DFT results

Q: What does rVV10 give for Mg$_2$Al$_2$S$_2$Se$_3$ (space group #164)?
A: The unit cell volume (9 atoms) is 203.7 Å³.

Task: estimate the B3LYP result for B2 YCu.
Answer: unit cell volume 43.56 Å³, number of formula units Z 1 and volume per atom 21.78 Å³